Cd3Zn5 (Pmm2); PBEsol; volume of the unit cell (8 atoms): 133.5 Å³; volume per atom: 16.69 Å³
rhombohedral InPO3 (R3m); rev-vdW-DF2; volume of the unit cell (hexagonal axes): 178.8 Å³; number of formula units Z: 3
rhombohedral SmMo6S8 (R-3); r2SCAN; volume of the unit cell (hexagonal axes, 45 atoms): 828.0 Å³; volume per atom: 18.40 Å³
La3Ga2P (Cmmm); SCAN; volume of the unit cell: 342.5 Å³; number of formula units Z: 2
MgTi2O4 (Fd-3m); PBEsol; volume of the unit cell: 598.6 Å³; number of atoms in the cell: 56
orthorhombic Ni7Li3Cu2 (Pmm2); MACE-MPA-0 (machine-learned potential); volume of the unit cell (12 atoms): 136.8 Å³
Au2Bi2SnSb (Pmm2); PBEsol; volume of the unit cell: 320.5 Å³; number of atoms in the cell: 12
orthorhombic CaCl2 (Pnnm); HSEsol; volume of the unit cell: 164.8 Å³; number of formula units Z: 2
ScZn2Ge3 (P3m1); r2SCAN; volume of the unit cell: 1484 Å³; number of formula units Z: 13; volume per atom: 19.02 Å³
cubic TaOs3 (Pm-3m); r²SCAN+rVV10; volume of the unit cell: 59.51 Å³; number of formula units Z: 1
NaLiO (Cmmm); HISS; volume of the unit cell: 148.1 Å³; number of atoms in the cell: 12; volume per atom: 12.34 Å³
hexagonal Ti12AlSi3C8 (P63/mmc); r2SCAN; volume of the unit cell: 583.2 Å³; number of atoms in the cell: 48
trigonal W2TiMoS8 (P3m1); rev-vdW-DF2; volume of the unit cell (12 atoms): 218.6 Å³
Ti12BCSi4 (P-62m); SevenNet-l3i5 (machine-learned potential); volume of the unit cell: 260.7 Å³; number of atoms in the cell: 18
Cd4SSe2Te (I-42m); r2SCAN; volume of the unit cell: 472.1 Å³; number of atoms in the cell: 16; volume per atom: 29.51 Å³
monoclinic LiAsO3 (C2/c); HSE06; volume of the unit cell (Z = 8): 499.2 Å³
rhombohedral ZnSnN2 (R-3m); PBEsol; volume of the unit cell (hexagonal axes): 134.0 Å³; number of atoms in the cell: 12
monoclinic TiGaTa2C4 (P2/m); PET-MAD-S 1.6 (machine-learned potential); volume of the unit cell (8 atoms): 86.24 Å³; volume per atom: 10.78 Å³
spinel ZnGa2O4 (Fd-3m); revTPSS; volume of the unit cell (56 atoms): 590.8 Å³
LiMoN2H (P3m1); vdW-DF3-opt2; volume of the unit cell (Z = 2): 96.10 Å³; volume per atom: 9.610 Å³
C14H11Cl2NO (Cc); r²SCAN+rVV10; volume of the unit cell (116 atoms): 1208 Å³
tetragonal HfCu5Al4 (P4/mmm); r2SCAN; volume of the unit cell (Z = 1): 136.2 Å³
L12 TmIn3; revPBE+D3; volume of the unit cell (4 atoms): 93.56 Å³
triclinic Co36IrB35 (P1); r2SCAN; volume of the unit cell: 560.9 Å³; number of formula units Z: 1
triclinic BaPbLaFeO6 (P1); HSE06; volume of the unit cell: 137.8 Å³; number of atoms in the cell: 10
tetragonal Ba2CuO2ClBr (I4mm); AM05; volume of the unit cell (Z = 2): 293.3 Å³; volume per atom: 20.95 Å³
tetragonal Ca2Pd3CuGe4 (P-4m2); r2SCAN; volume of the unit cell (10 atoms): 185.0 Å³
trigonal CdZn2Sb2 (P-3m1); r2SCAN; volume of the unit cell (Z = 1): 120.7 Å³
rock salt ThC (Fm-3m); BLYP; volume of the unit cell (Z = 4): 159.8 Å³; volume per atom: 19.98 Å³
tetragonal LaInSc2Te2 (P4mm); AM05; volume of the unit cell (Z = 1): 160.4 Å³
orthorhombic LuFeSi (Pnma); r2SCAN; volume of the unit cell (12 atoms): 186.6 Å³
rhombohedral LaCe2Ir9 (R3m); PET-OMat-S (machine-learned potential); volume of the unit cell (hexagonal axes, Z = 3): 659.4 Å³; volume per atom: 18.32 Å³